First-principles data

We ran r2SCAN+rVV10 on Rb2Cu2HfSe4 (space group C2/m, #12) and found that its mean atoms-in-molecules (AIM) charge on Rb is 0.78 e, its mean atoms-in-molecules (AIM) charge on Cu is 0.36 e, its mean atoms-in-molecules (AIM) charge on Hf is 2.10 e and its mean atoms-in-molecules (AIM) charge on Se is -1.09 e. When SrSc4S6 (space group Cmcm, #63) is calculated with DFT (r2SCAN), the reflection dip wavelength λ_dip is 680 nm and the R at the reflectance dip is 9 %. We ran hybrid DFT (HSE06) on ThZrN2Te (space group P21/m, #11) and found that its theoretical electronic band gap is 1.78 eV. When Sr2SnIrO6 (space group C2/m, #12) is calculated with MACE-MPA-0 (machine-learned potential), the bulk modulus B_0 is 146 GPa.